compound, space group, case, theory, remark, result
Li3ErSb2, P-3m1, -, r2SCAN meta-GGA, 4f levels left out, energy above hull (E_hull) 0.0 meV per atom; total DOS at the Fermi energy 0.01 per eV per atom; γ_band 0.12 mJ/(mol K²); crystallographic density Dx 5.70 g/cm3; E_form (SOC) -0.950 eV/atom
Sc4GeTe3, Cmmm, -, r2SCAN meta-GGA, -, phonon entropy Sph(50 K) 32.8 J/(mol K); phonon entropy Sph(100 K) 104.0 J/(mol K); phonon entropy Sph(200 K) 216.0 J/(mol K); phonon entropy Sph(298 K) 289.6 J/(mol K); phonon entropy Sph(600 K) 425.6 J/(mol K); phonon entropy Sph(1000 K) 526.4 J/(mol K)
PdAl with Zn substituted for 1 of the 12 Pd atoms, -, -, r2SCAN meta-GGA, -, relative formation volume -6.17 %; ΔHf -0.871 eV/atom; E_hull (compound itself excluded from the hull) -0.0012 eV/atom
YGaAl2, Cmcm, -, r2SCAN meta-GGA, -, energy above hull (E_hull) 129 meV per atom; E_coh 3.93 eV/atom; total DOS at the Fermi energy 0.61 per eV per atom; γ_band 5.76 mJ/(mol K²); crystallographic density Dx 4.30 g/cm3
Cu3Ga, P63/mmc, -, r2SCAN meta-GGA, -, energy above hull (E_hull) 0.0 meV per atom; E_coh 3.74 eV/atom; total DOS at the Fermi energy 0.30 per eV per atom; γ_band 2.84 mJ/(mol K²); crystallographic density Dx 8.91 g/cm3
Y6GeBi2Te3, C2/m, -, r2SCAN+rVV10, -, energy above hull (E_hull) 13 meV per atom; E_coh 4.96 eV/atom; total DOS at the Fermi energy 0.33 per eV per atom; γ_band 9.5 mJ/(mol K²); crystallographic density Dx 6.66 g/cm3; E_form (SOC) -1.392 eV/atom
Y3Zr2N4, P-3m1, -, r2SCAN+rVV10, -, energy above hull (E_hull) 44 meV per atom; E_coh 6.71 eV/atom; total DOS at the Fermi energy 0.22 per eV per atom; γ_band 4.59 mJ/(mol K²); crystallographic density Dx 6.17 g/cm3
TaNiGa, P-62m, "(10-10) surface, 5.4 Å film", PBEsol+DMFT, -, electronic heat capacity coefficient 9.042 mJ/(mol K²)
KBi2CuS4, Cmc21, -, r2SCAN meta-GGA, -, constant-volume heat capacity at 50 K 82.4 J/(mol K); constant-volume heat capacity at 100 K 140.8 J/(mol K); constant-volume heat capacity at 200 K 180.0 J/(mol K); constant-volume heat capacity at 298 K 190.4 J/(mol K); constant-volume heat capacity at 600 K 196.8 J/(mol K); constant-volume heat capacity at 1000 K 198.4 J/(mol K)
Sc3PtGe3, C2/m, -, r2SCAN meta-GGA, -, energy above hull (E_hull) 20 meV per atom; E_coh 5.18 eV/atom; total DOS at the Fermi energy 0.42 per eV per atom; γ_band 6.86 mJ/(mol K²); crystallographic density Dx 7.04 g/cm3; E_form (SOC) -0.979 eV/atom
CaSc4Ir5, P4/mmm, -, r2SCAN meta-GGA, -, energy above hull (E_hull) 44 meV per atom; E_coh 6.33 eV/atom; total DOS at the Fermi energy 0.24 per eV per atom; γ_band 5.7 mJ/(mol K²); crystallographic density Dx 11.45 g/cm3; E_form (SOC) -0.922 eV/atom
Ba2CoAuN, P4/mmm, -, PBEsol+DMFT, -, electronic heat capacity coefficient 28.130 mJ/(mol K²)
WRuB, C2/m, -, r2SCAN meta-GGA, -, energy above hull (E_hull) 32 meV per atom; E_coh 7.06 eV/atom; total DOS at the Fermi energy 0.48 per eV per atom; γ_band 3.42 mJ/(mol K²); crystallographic density Dx 14.16 g/cm3; E_form (SOC) -0.236 eV/atom
Co8Ir, I4/mmm, -, r2SCAN meta-GGA, -, constant-volume heat capacity at 50 K 37.8 J/(mol K); constant-volume heat capacity at 100 K 122.4 J/(mol K); constant-volume heat capacity at 200 K 189.9 J/(mol K); constant-volume heat capacity at 298 K 207.9 J/(mol K); constant-volume heat capacity at 600 K 220.5 J/(mol K); constant-volume heat capacity at 1000 K 223.2 J/(mol K)
HfVW, Imma, -, r2SCAN meta-GGA, -, energy above hull (E_hull) 1 meV per atom; E_coh 6.44 eV/atom; total DOS at the Fermi energy 1.33 per eV per atom; γ_band 9.42 mJ/(mol K²); crystallographic density Dx 13.38 g/cm3; E_form (SOC) -0.104 eV/atom
FeIr2Co, P4/mmm, -, PBEsol+DMFT, -, electronic heat capacity coefficient 33.664 mJ/(mol K²)